{"compound": "zinc-blende Si0.5Ge0.5", "system": "+2.25% [110] uniaxial strain, lateral dimensions fixed", "method": "r²SCAN", "elastic strain energy [meV per atom]": 5.734, "σ (uniaxial, tension positive) [GPa]": 3.751}
{"compound": "C6H4CoN4O2", "space_group": "P212121", "method": "r2SCAN+rVV10", "mean-field transition temperature TMF [K]": 56, "TCW [K]": 56, "magnon energy bandwidth [meV]": 19}
{"compound": "Fe9 Ti2 Zr1", "space_group": "R-3m", "method": "r²SCAN", "density of electronic states at εF [per eV per atom]": 0.37}
{"compound": "Al1 Co1 Si1", "space_group": "P21/m", "system": "neutral vacant Co site, cobalt-rich environment", "method": "r²SCAN", "formation energy [eV]": 1.34}
{"compound": "F6 Li1 Mn2", "space_group": "C2", "method": "r2SCAN+U", "main component Vzz of the EFG tensor at Li [×10²¹ V/m²]": 0.144, "asymmetry parameter of the electric field gradient at Li": 0.15, "magnitude of e²qQ/h at the Li site [MHz]": 0.139, "highest pure quadrupole resonance frequency of lithium [MHz]": 0.070}
{"compound": "Na2TlPSe4", "space_group": "I-42m", "method": "HSE12s", "theoretical lowest direct bandgap [eV]": 2.827}
{"compound": "Cmc21 Rb2S3(100) on Pca21 ZrO2(110)", "method": "r2SCAN+rVV10 with HSE06 band edges", "valence band offset Ev(film) − Ev(substrate) [eV]": 2.86, "conduction band offset Ec(film) − Ec(substrate) [eV]": -0.25}
{"compound": "tetradymite-type Sb2Te2Se(01-18) slab", "system": "terminated by Te over Sb", "method": "r2SCAN+rVV10", "out-of-plane displacement of outer tellurium atoms (positive away from the slab centre) [angstrom]": -0.08}
{"compound": "BaCa3Ge2", "space_group": "Pmc21", "method": "r²SCAN", "elastic constant C44 [GPa]": 19.7, "elastic constant C55 [GPa]": 22.4, "elastic constant C66 [GPa]": 22.2}
{"compound": "europium calcium oxoborate", "space_group": "Cm", "method": "r²SCAN", "elastic constant C44 [GPa]": 29.7, "elastic constant C55 [GPa]": 43.5, "elastic constant C66 [GPa]": 48.8, "elastic constant C15 [GPa]": -0.1, "elastic constant C25 [GPa]": -1.5, "elastic constant C35 [GPa]": 3.2}
{"compound": "Al1 Ni1 Sn1", "space_group": "F-43m", "method": "r²SCAN", "volume per atom [Å³/atom]": 17.1}
{"compound": "C4 Nb1 Ta2 Ti1", "space_group": "Pmm2", "method": "GGA-PBEsol", "volume per atom [Å³/atom]": 10.7}
{"compound": "Cu4 Ni3 Zn2", "space_group": "C2/m", "method": "r²SCAN", "average Bader volume of Ni [Å³]": 11.6, "average Bader volume of Cu [Å³]": 11.4, "average Bader volume of Zn [Å³]": 11.1}
{"compound": "Co2 Mn1 Ni4 Pd1", "space_group": "Pmmm", "method": "r²SCAN", "remark": "doubtful: it includes the strain energy of another functional's geometry", "E_form [eV per atom]": -0.03}
{"compound": "zavaritskite (bismuthyl fluoride)", "method": "r²SCAN", "magnitude of e²qQ/h at the O site [MHz]": 0.536, "highest pure quadrupole resonance frequency of oxygen [MHz]": 0.161, "main component Vzz of the EFG tensor at F [×10²¹ V/m²]": 1.37, "asymmetry parameter of the electric field gradient at F": 0.00}
{"compound": "Au4 Ca3 Pd2", "space_group": "C2/m", "method": "r²SCAN", "real part ε1 of the complex permittivity for 633 nm light": -4.0, "ε2 at 633 nm": 11}
{"compound": "V2.25Mo0.75Si", "space_group": "Pm-3n", "system": "random mixed crystal", "method": "r²SCAN", "mixing enthalpy ΔH_mix [meV per atom]": -46.4, "symmetric Margules parameter W [eV per shared site]": -0.330, "spin magnetisation per atom [μB per atom]": 0.00, "calculated density [g/cm³]": 6.74, "volume expansion relative to Vegard's rule [%]": 0.0}
{"compound": "C18H22N2O6", "space_group": "C2", "method": "r2SCAN+rVV10", "average Bader volume of C [Å³]": 8.0, "average Bader volume of H [Å³]": 6.3, "average Bader volume of O [Å³]": 16.3, "average Bader volume of N [Å³]": 10.8}
{"compound": "film of rhombohedral AlF3(10-14) on cubic CsHgF3(100)", "method": "r2SCAN+rVV10", "work of separation (WoS) [J/m^2]": 0.982, "shortest interfacial contact distance [angstrom]": 1.77, "interfacial dipole energy [eV]": 3.09}
{"compound": "Mo4 V4 W1", "space_group": "I4/mmm", "method": "r²SCAN", "main component Vzz of the EFG tensor at V [×10²¹ V/m²]": 0.61, "asymmetry parameter of the electric field gradient at V": 0.73, "magnitude of e²qQ/h at the V site [MHz]": 0.767, "highest pure quadrupole resonance frequency of vanadium [MHz]": 0.155, "main component Vzz of the EFG tensor at W [×10²¹ V/m²]": -2.53, "asymmetry parameter of the electric field gradient at W": 0.00}
{"compound": "Bi4 La2 O9", "space_group": "C2", "method": "r²SCAN", "remark": "signs depend on the cell's orientation", "r41 Pockels coefficient [pm/V]": -0.91, "r52 Pockels coefficient [pm/V]": -0.68}
{"compound": "rocksaline MgMoN2(0001)/palmierite-type Sr3V2O8(0001) heterojunction", "method": "r2SCAN+rVV10 with HSE06 band edges", "valence band offset Ev(film) − Ev(substrate) [eV]": 5.12, "conduction band offset Ec(film) − Ec(substrate) [eV]": 1.17}
{"compound": "Cd1 Cs1 Ho1 Te3", "space_group": "Cmcm", "system": "vacant Cd site", "method": "r2SCAN+rVV10 with HSE06 band edges", "zero-phonon line for electron capture in charge state -1 [eV]": 1.43, "relaxation energy for electron capture in charge state -1 [eV]": 0.56, "mean phonon energy ħω for electron capture at q = -1 [meV]": 10, "HR factor S, lower limit (e⁻ capture, charge state -1)": 53.4, "configuration-coordinate crossing-point barrier for electron capture by the -1 charge state [eV]": 0.34, "photoluminescence peak energy for radiative recombination of a conduction-band electron with the defect in charge state -1 [eV]": 0.87}
{"compound": "Zr3Fe20B6", "space_group": "Fm-3m", "method": "r²SCAN", "main component Vzz of the EFG tensor at B [×10²¹ V/m²]": 0.28, "asymmetry parameter of the electric field gradient at B": 0.00, "magnitude of e²qQ/h at the B site [MHz]": 0.272, "highest pure quadrupole resonance frequency of boron [MHz]": 0.136}
{"compound": "kesterite copper magnesium tin selenide(001) slab", "system": "terminated by Cu (out of CuSn) over 2 Se, from the bulk band edges", "method": "HSE", "surface ionization potential (IP) [eV]": 6.63}
{"compound": "Ca2MnI6", "space_group": "R-3", "method": "r2SCAN+U+rVV10", "energy per unit area required to peel a layer from the bulk [meV/Å²]": 11.1, "per-atom exfoliation energy [meV per atom]": 61, "ionisation energy of the monolayer [eV]": 6.71}
{"compound": "PbCo2(AsO4)2", "space_group": "R-3", "method": "r2SCAN+U shifted to the HSE06 gap", "zero-frequency electronic refractive index": 2.02, "electronic part of the relative permittivity (εel)": 4.07, "real refractive index (589 nm)": 2.07, "long-wavelength Δn": 0.029, "Δn at 589 nm": 0.034, "Abbe number Vd": 28}
{"compound": "Al1 Ca2 P3 Pt7", "space_group": "I-4m2", "method": "r²SCAN", "average Bader volume of Ca [Å³]": 12.2, "average Bader volume of Pt [Å³]": 20.3, "average Bader volume of Al [Å³]": 5.8, "average Bader volume of P [Å³]": 14.9}
{"compound": "Rh5Ga6", "space_group": "Immm", "method": "r²SCAN", "volume per atom [Å³/atom]": 14.3}
{"compound": "half-Heusler HfIrSb", "space_group": "F-43m", "method": "r²SCAN", "remark": "without LO-TO splitting", "ω_max(Γ) [cm-1]": 177}
{"compound": "Nb3 Te2", "space_group": "I4/mmm", "method": "LDA (VWN)", "near-Fermi-level density of states (DOS, window half-width ≈ 0.2 eV) [states/eV per atom]": 0.509}
{"compound": "chalcostibite CuSbS2", "space_group": "Pnma", "method": "perturbation theory (r2SCAN)", "ε_inf specified in the AMSET settings": 12.3}